Computed values

MnPt3Zn2 intermetallic (No. 123) was studied in r2SCAN, where its plasma frequency equals 4.51 eV, its r.m.s. Fermi speed equals 6.85 ×10⁵ m/s, its ρλ equals 17.7 ×10⁻¹⁶ Ω m², its smallest intraband plasma frequency equals 4.05 eV, its highest plasma frequency ωp in any direction equals 5.32 eV and its product of bulk resistivity and mean free path (ρ0λ) along the optimal axis equals 13.4 ×10⁻¹⁶ Ω m².

Within r2SCAN, Ru2CrAl (P4/mmm) is found to have a plasma frequency of 3.42 eV, a r.m.s. Fermi speed of 2.43 ×10⁵ m/s, a ρλ of 12.2 ×10⁻¹⁶ Ω m², a smallest intraband plasma frequency of 3.20 eV, a highest plasma frequency ωp in any direction of 3.81 eV and a product of bulk resistivity and mean free path (ρ0λ) along the optimal axis of 9.86 ×10⁻¹⁶ Ω m².